DFT results

compound & symmetry & functional & result \\
\hline
Hf$_{2}$ZrSnSe$_{8}$ & C2/m & r²SCAN+rVV10 & volume of the conventional unit cell 629.9 Å³; number of formula units Z 2; volume per atom 26.25 Å³ \\
Hf6C5 & C2/m & DFT-PBEsol & unit cell volume (Z = 2) 293.8 Å³ \\